VHf2TaO8 (Cmm2) by DFT (PBEsol) (remark: another spin order may be lower) → magnetic moment 2.00 μB per formula unit
V7Mo2 (C2/m) by DFT (r2SCAN) → magnetic moment 0.67 μB per formula unit
Mo3SCl7 (Cm) by r²SCAN+U+rVV10 → magnetic moment 0.00 μB per formula unit
cristobalite SiO2 (P4_12_12) by r²SCAN+rVV10 → magnetic moment 0.00 μB per formula unit
CrHg3 (I4/mmm) by hybrid DFT (HSE06) (remark: not the ground state) → magnetic moment 0.00 μB per formula unit
Ba2In2O5 (Pbam) by DFT (r2SCAN) → magnetic moment 0.00 μB per formula unit
SrV4O8 (C2/m) by r²SCAN+U (remark: the magnetic order is undecided) → magnetic moment 6.00 μB per formula unit
ThB4 (P4/mbm) by DFT (r2SCAN) → magnetic moment 0.00 μB per formula unit